Simulation summary

crystal & theory & result \\
\hline
ZrSiS(001) (P4/nmm)/IrO2(110) (P42/mnm) stack & r²SCAN+rVV10 & work of separation (WoS) 0.90 J m⁻²; minimum atom–atom distance between film and substrate 1.66 Å; contact potential difference -1.25 eV \\
Bi(0001)–TaB(101) interface & r²SCAN+rVV10 & interfacial cleavage energy 1.62 J m⁻²; adhesion energy Wad (capped at twice the metal's surface energy) 0.62 J m⁻²; contact angle θ 0 °; interface spacing 1.78 Å \\